First-principles data

According to r²SCAN + spin-orbit coupling, Ag₂S in Cmcm has an intrinsic a-axis conductivity normalised by the relaxation time τ at 900 K of 0.0021 ×10¹⁸ per Ω m s, an intrinsic b-axis conductivity normalised by the relaxation time τ at 900 K of 0.0016 ×10¹⁸ per Ω m s and an intrinsic σ/τ along c at 900 K of 0.00089 ×10¹⁸ per Ω m s.
According to DFT (r2SCAN), Y₆Cu₅Au in Cmmm has a ħω_p (intraband, unscreened) of 4.62 eV, an unscreened plasma energy (minimum over polarisation directions) of 4.37 eV, a first (lowest) plasmon energy of 12.04 eV, a −Re(ε)/Im(ε) at a wavelength of 633 nm of 0.64, an opaque-surface solar absorptance α_sol of 38 % and a fraction of daylight transmitted by a 10-nm-thick film of 52 %.
At the DFT (r2SCAN) level, Ir4Pt in Immm shows a spectral reflectance R(λ) at 450 nm of 75 %, a spectral reflectance R(λ) at 550 nm of 74 %, a spectral reflectance R(λ) at 633 nm of 76 % and a spectral reflectance R(λ) at 650 nm of 76 %.
According to HSE12s, the (112̄0) surface plane of TiAuAl in P6₃/mmc (8.8 Å film) has a density of states within about 0.2 eV of the Fermi energy of 0.786 states/eV per atom.